First-principles data

PBEsol + SOC run on Bi2Tl (P6/mmm) finished: free-carrier plasma frequency = 6.3 eV, RMS Fermi speed = 0.96 ×10⁶ m/s, density of states at the Fermi level for both spins = 0.51 per eV per atom, electron-phonon interaction constant λel-ph = 1.56, λtr = 1.60, λtr-weighted median phonon energy = 4.3 meV; vs experimental value: electron–phonon coupling constant 1.63 (tunnelling)
r2SCAN + SOC run on CuNi (P4/nmm) finished: orbital moment of Ni for c-axis magnetisation = 0.047 Bohr magnetons, local orbital moment on Ni for spin quantisation along the a axis = 0.050 Bohr magnetons